Simulation summary

GaFeLa2O6 (space group P2_1/c), ion: O, by: vacancy, directions: 1 / a learned potential (on structures that it relaxed and DFT didn't) / O vacancy migration barrier along the lowest-energy path (machine-learning potential) 0.57 eV